Task: estimate the DFT (PBEsol) result for AgCu2Ga (P4/mmm, no. 123).
Answer: unit cell volume (Z = 1) 54.07 Å³

Task: estimate the DFT (PBEsol) result for RhCoAl2 (P4/mmm, no. 123).
Answer: volume of the unit cell 196.2 Å³, number of atoms in the cell 16 and volume per atom 12.26 Å³

Task: estimate the rev-vdW-DF2 result for WMo2ReS8 (Cm).
Answer: unit cell volume (24 atoms) 424.0 Å³

Q: What does r2SCAN+D4 give for tetraphosphorus hexasulfide (P4S6) (P2_1/m, no. 11)?
A: The unit cell volume (20 atoms) is 477.0 Å³.

Task: estimate the PBE+D3(BJ) result for BiSbTe3 (R3m, no. 160).
Answer: volume of the conventional unit cell (hexagonal axes, 15 atoms) 484.8 Å³

Task: estimate the vdW-DF-cx result for Na2In2SiS6 (Cc, no. 9).
Answer: unit cell volume 1091 Å³, number of atoms in the cell 44 and volume per atom 24.79 Å³

Q: What does r2SCAN meta-GGA give for SrSnO3 (C2221)?
A: The cell volume V is 566.0 Å³ and the number of atoms in the cell is 40.

Q: What does r2SCAN meta-GGA give for Ag2BiSbSe4 (Cmme, no. 67)?
A: The cell volume V (Z = 4) is 782.0 Å³ and the volume per atom is 24.44 Å³.

Q: What does r2SCAN meta-GGA give for Lu4S3O4 (Amm2, no. 38)?
A: The volume of the unit cell (22 atoms) is 349.4 Å³ and the volume per atom is 15.88 Å³.

Q: What does r2SCAN meta-GGA give for Ta2W2CN3 (Imm2, no. 44)?
A: The unit-cell volume is 169.6 Å³ and the number of formula units Z is 2.

Task: estimate the MACE-MPA-0 (machine-learned potential) result for MgYAgAu (I4/mmm).
Answer: cell volume 336.7 Å³, number of atoms in the cell 16 and volume per atom 21.04 Å³

Q: What does DFT (PBEsol) give for Cd2SSe (R-3m, no. 166)?
A: The unit cell volume (hexagonal axes, 12 atoms) is 253.0 Å³ and the volume per atom is 21.08 Å³.